Simulation summary

r2SCAN+rVV10 predicts that the (01-13) facet of ErAgTe<sub>2</sub> (#156) (remark: perhaps lowered by a distortion) has a surface energy σ of 0.5 J/m^2.

r2SCAN+SOC predicts that the (110) facet of Ca<sub>2</sub>Zn<sub>3</sub>Ge (#26) (7.6-Å-thick slab) (remark: doubtful: it includes the strain energy of another functional's geometry) has a surface energy σ of 1.2 J/m^2.